Computed values

We ran DFT-PBE on Al3 Ga1 Ti4 (Pmmm, orthorhombic) and found that its conventional cell volume (8 atoms) is 128.8 Å³.